Computed values

BaYZnFeO<sub>5</sub> (P4mm, #99) | HSE06 hybrid DFT | energy advantage of parallel spin alignment over the best alternative arrangement: -172 meV per magnetic atom